{"compound": "Fe₂PtNi", "space_group": "I4/mmm", "method": "LAK", "magnetic moment [μB/formula unit]": 7.01}
{"compound": "Mn₃Zn₂Tl", "space_group": "P4/mmm", "method": "GGA-PBEsol", "remark": "another spin order may be lower", "magnetic moment [μB/formula unit]": 10.41}
{"compound": "CuMgO2", "space_group": "Cmme", "method": "r²SCAN", "magnetic moment [μB/formula unit]": 0.00}
{"compound": "kesterite Ag₂FeSnS₄", "method": "r²SCAN", "magnetic moment [μB/formula unit]": 0.00}
{"compound": "Rb3NaNb4(PO4)8", "space_group": "P1", "method": "HSE", "magnetic moment [μB/formula unit]": 0.00}
{"compound": "Co3IrPd4", "space_group": "R-3m", "method": "r²SCAN", "remark": "the magnetic order is undecided", "magnetic moment [μB/formula unit]": 8.49}
{"compound": "IrCo₂", "space_group": "P3̄m1", "method": "r²SCAN+rVV10", "magnetic moment [μB/formula unit]": 0.00}
{"compound": "Mn₂Pd₃Sb", "space_group": "P3̄m1", "method": "r²SCAN", "magnetic moment [μB/formula unit]": 4.44}
{"compound": "ZnBe₂Te₃", "space_group": "Imm2", "method": "r²SCAN", "magnetic moment [μB/formula unit]": 0.00}
{"compound": "NdCoSb2", "space_group": "P4/nmm", "method": "HSE", "remark": "other calculations of this phase find no net moment", "magnetic moment [μB/formula unit]": 5.35}
{"compound": "La₄Fe₃Ru", "space_group": "R3̄m", "method": "r²SCAN", "magnetic moment [μB/formula unit]": 0.00}
{"compound": "Mn4AuAl5", "space_group": "P4/mmm", "method": "LDA", "remark": "another spin order may be lower", "magnetic moment [μB/formula unit]": 8.3}
{"compound": "MgNiAg₄Si₂S₈", "space_group": "Amm2", "method": "HSE", "remark": "another spin order may be lower", "magnetic moment [μB/formula unit]": 2.00}
{"compound": "Hg5Cd2", "space_group": "C2/m", "method": "r²SCAN+rVV10", "magnetic moment [μB/formula unit]": 0.00}
{"compound": "ZnScInSe4", "space_group": "P21/c", "method": "r²SCAN+rVV10", "magnetic moment [μB/formula unit]": 0.00}
{"compound": "lithium triniobate (LiNb₃O₈)", "space_group": "P31m", "method": "HSE", "magnetic moment [μB/formula unit]": 0.00}